Computed values

formula & space group & theory & remark & result \\
\hline
ReTi2Si6 & C222 & DFT-r2SCAN & - & volume of the conventional unit cell 242.1 Å³; number of formula units Z 2 \\
CoP2O6 & P-31m & TPSSh & not the ground state & volume of the conventional unit cell 78.25 Å³; number of formula units Z 1; volume per atom 8.695 Å³ \\
chalcanthite (CuSO4·5H2O) & - & r2SCAN+rVV10 & - & volume of the conventional unit cell 346.9 Å³; number of formula units Z 2 \\
Zr2Al & P-62m & DFT (LDA) & - & volume of the conventional unit cell 119.8 Å³; number of formula units Z 2; volume per atom 19.97 Å³ \\
NaI & Fm-3m & DFT-PBEsol & - & volume of the conventional unit cell (8 atoms) 263.1 Å³ \\
NiFeZr4 & P4/mmm & DFT-r2SCAN & - & volume of the conventional unit cell (Z = 1) 111.2 Å³ \\
La5Ge3Se & P63/mcm & DFT-r2SCAN & - & volume of the conventional unit cell 524.3 Å³; number of formula units Z 2 \\
ordered K0.5Na0.5F & R-3m & DFT-PBEsol & - & volume of the conventional unit cell (hexagonal axes) 184.6 Å³; number of atoms in the cell 12; volume per atom 15.39 Å³ \\
Al2ZrSi & I4/mmm & PET-OMat-S (machine-learned potential) & - & volume of the conventional unit cell 134.4 Å³; number of atoms in the cell 8 \\
ordered Pd2AgZn0.5Cd0.5 & P4/mmm & DFT-HSE06 & - & volume of the conventional unit cell (8 atoms) 128.0 Å³; volume per atom 16.00 Å³ \\
InSeO3F & P2_1/m & DFT-PBEsol & - & volume of the conventional unit cell (12 atoms) 179.1 Å³; volume per atom 14.93 Å³ \\
CdCu2SiSe4 & I-42m & PET-OMat-S+D3(BJ) (machine-learned potential) & - & volume of the conventional unit cell (16 atoms) 353.3 Å³ \\
ordered Cs2Rb0.5K0.5Bi & P-6 & DFT-PBEsol & - & volume of the conventional unit cell (24 atoms) 1250 Å³; volume per atom 52.07 Å³ \\
V2Ti3CN4 & R3m & GFN1-xTB (tight binding) & - & volume of the conventional unit cell (hexagonal axes) 256.6 Å³; number of formula units Z 3 \\
Ir & - & PET-MAD-S 1.6 (machine-learned potential) & - & volume of the conventional unit cell (4 atoms) 57.19 Å³; volume per atom 14.30 Å³ \\
Lu2OSe2 & P2_1/m & r2SCAN+rVV10 & - & volume of the conventional unit cell 211.8 Å³; number of formula units Z 2 \\